Computed values

formula, space group, functional, cell volume [Å³], number of atoms in the cell
TiMoSe4, Cmm2, r2SCAN+rVV10, 258.4, 12